We ran r²SCAN with HSE06 band edges on S on N's site in YSc2N3 (P-3m1) (site 1b at 0 0 0.5, in the growth that favours it most) and found that its defect formation energy at mid-gap is 0.51 eV. We ran RPA@r²SCAN on Sn1 W5 (Cmmm) and found that its heat of formation is 0.32 eV per atom. When Al1 H6 I3 N2 (C2/m) is calculated with r²SCAN+SOC, the valence-band spin splitting Δv is 0.00 meV, the valence-band spin-splitting constant is 0.00 eV Å, the conduction band spin-splitting energy is 0.00 meV and the SOC-induced spin-splitting parameter α (conduction band) is 0.00 eV Å. When Zr17.9Bi14.3Ti3.6O64.3 glass is calculated with r²SCAN+rVV10 (remark: a learned potential made the glass), the specific heat capacity in the harmonic approximation at 100 K is 0.153 kJ/(kg K), the specific heat capacity in the harmonic approximation at 150 K is 0.223 kJ/(kg K), the specific heat capacity in the harmonic approximation at 200 K is 0.275 kJ/(kg K), the specific heat capacity in the harmonic approximation at 250 K is 0.313 kJ/(kg K), the specific heat capacity in the harmonic approximation at 300 K is 0.340 kJ/(kg K) and the specific heat capacity in the harmonic approximation at 400 K is 0.373 kJ/(kg K). We ran r²SCAN+rVV10 on Br5 Cs2 F1 Tc1 (I4mm) and found that its electron effective mass m* is 20.00 m_e. We ran r2SCAN meta-GGA on Mg1 Ni1 Pd1 Sn1 (F-43m) and found that its N_3d(EF) of Ni in states/(eV·Ni atom) is 0.63, its N_4d(EF) of Pd in states/(eV·Pd atom) is 0.22, its N_5s(EF) of Sn in states/(eV·Sn atom) is 0.066 and its N_5p(EF) of Sn in states/(eV·Sn atom) is 0.48. When Mn4 Pt15 Zn1 (P4/mmm) is calculated with r2SCAN meta-GGA, the Mn-projected spin moment magnitude from a calculation with spin-orbit coupling is 4.04 μB and the total spin moment M_spin with spin–orbit coupling (SOC) is 18.16 μB per formula unit. When Ba1 Ca2 Sb2 (P-3m1) is calculated with HSE06+SOC, the Seebeck coefficient S (undoped, DOS scattering, 900 K) is -567 μV/K. When holes in N6 Zn1 (P21/c) is calculated with HSE06+SOC, the thermoelectric power at 600 K and a carrier density of 1e+18 cm⁻³ is 756 μV/K, the thermoelectric power at 600 K and a carrier density of 1e+19 cm⁻³ is 558 μV/K, the thermoelectric power at 600 K and a carrier density of 1e+20 cm⁻³ is 360 μV/K and the thermoelectric power at 600 K and a carrier density of 1e+21 cm⁻³ is 167 μV/K. We ran r2SCAN meta-GGA on Bi2 Co2 Hf1 Ti1 (Pm) and found that its mean atoms-in-molecules (AIM) basin volume for Hf is 15.1 Å^3, its mean atoms-in-molecules (AIM) basin volume for Ti is 11.8 Å^3, its mean atoms-in-molecules (AIM) basin volume for Co is 16.2 Å^3 and its mean atoms-in-molecules (AIM) basin volume for Bi is 26.4 Å^3. When Co1 Hf1 Zn1 (Cmcm) (+1.5% [100] uniaxial strain, lateral dimensions fixed) is calculated with SevenNet-l3i5 (machine-learned potential), the frequency of the lowest Γ-point optical mode (negative values denote imaginary frequencies) is 88.64 1/cm. We ran r2SCAN meta-GGA on parawollastonite (CaSiO3) and found that its bandgap (r2SCAN, SOC not included) is 5.61 eV.